First-principles data

V3Cu2 in I4/mmm (at 3 GPa) was studied in AM05, where its DOS within ~0.2 eV of EF equals 0.719 states/eV per atom.